First-principles data

LDA against the same structure run on NaPZn (space group P4/nmm), compare: structure finished: LDA energy relative to the lower-energy structure reported for its trial = 4 meV per atom